At the r²SCAN level, CuSn<sub>2</sub>Zr (P4/nmm) shows an interband ε<sub>2</sub> at 0.5 eV of 40, an interband ε<sub>2</sub> at 0.75 eV of 29, an interband ε<sub>2</sub> at 1 eV of 23, an interband ε<sub>2</sub> at 1.25 eV of 18, an interband ε<sub>2</sub> at 1.5 eV of 24 and an interband ε<sub>2</sub> at 2 eV of 25.

At the r²SCAN level, Co<sub>2</sub>RhZr<sub>6</sub> (Immm) shows an interband ε<sub>2</sub> at 0.5 eV of 65, an interband ε<sub>2</sub> at 0.75 eV of 57, an interband ε<sub>2</sub> at 1 eV of 45, an interband ε<sub>2</sub> at 1.25 eV of 41, an interband ε<sub>2</sub> at 1.5 eV of 35 and an interband ε<sub>2</sub> at 2 eV of 26.

According to r²SCAN, MgPdTe (F-43m) has an interband ε<sub>2</sub> at 3 eV of 7.8 and an interband ε<sub>2</sub> at 5 eV of 9.2.

According to r²SCAN, iridium (Ir) (R-3m) has an interband ε<sub>2</sub> at 3 eV of 22 and an interband ε<sub>2</sub> at 5 eV of 7.6.

According to r²SCAN, CuHfPdRh (Pmmm) has an interband ε<sub>2</sub> at 3 eV of 27 and an interband ε<sub>2</sub> at 5 eV of 9.1.

At the r2SCAN+rVV10 level, Bi<sub>2</sub>GeSeY<sub>4</sub> (P2/m) shows an interband ε<sub>2</sub> at 3 eV of 11 and an interband ε<sub>2</sub> at 5 eV of 9.1.

According to r²SCAN, Au<sub>4</sub>Ge<sub>2</sub>Sc<sub>3</sub>Si<sub>2</sub> (Immm) has an interband ε<sub>2</sub> at 3 eV of 19 and an interband ε<sub>2</sub> at 5 eV of 7.9.

According to r²SCAN, HfIn<sub>4</sub>Mg<sub>2</sub> (Cmmm) has an interband ε<sub>2</sub> at 3 eV of 16 and an interband ε<sub>2</sub> at 5 eV of 5.7.